A (001) slab of ErIrGe2 (space group Immm, orthorhombic) was studied in r2SCAN, where its surface energy σ equals 1.33 J m⁻².

Within PBEsol, Ga7N3As3Sb (space group Imm2, orthorhombic) ([100] axis strained uniaxially by +2%) (remark: doubtful) is found to have an E_strain of 1.377 meV/atom.